Simulation summary

According to PET-OMAD-S (machine-learned potential), tetragonal SnZnRuTi (space group I-4m2, tetragonal) has an enthalpy of formation of -0.27 eV per atom.
According to r²SCAN+rVV10, monoclinic MgY2Te4 (space group C2/m, monoclinic) has a specific heat at constant volume at 298 K of 0.237 J/g·K.
According to r2SCAN, rhombohedral Al3NiPt2 (space group R3m, rhombohedral) (+1% biaxial strain in (11-20), no Poisson relaxation) has a lowest optical-branch frequency at the BZ center (negative for an imaginary mode) of 72.50 cm^-1.
According to optB88-vdW, monoclinic Au2Te2Se (space group C2/m, monoclinic) has a lowest optical-branch frequency at the BZ center (negative for an imaginary mode) of 16.44 cm^-1.
At the r2SCAN level, Y3Mg3PtAl2 (space group P-62m) shows a zz component of the Al electric-field-gradient tensor in its principal axis system of -1.23 ×10²¹ V/m², an asymmetry parameter of the electric field gradient at Al of 0.00, an abs(CQ) for Al of 4.36 MHz and a highest ν_NQR(Al) of 1.31 MHz.
According to HSE06, orthorhombic IrRhSr (space group Imma, orthorhombic) has a calculated bandgap of 0.00 eV.
According to SevenNet-l3i5 (machine-learned potential), monoclinic K2RbCsI4 (space group P2/m, monoclinic) has a lowest optical-branch frequency at the BZ center (negative for an imaginary mode) of 17.04 cm^-1.
At the r2SCAN level, monoclinic Sn4InSr2 (space group P2_1/m, monoclinic) shows a K0 of 36 GPa.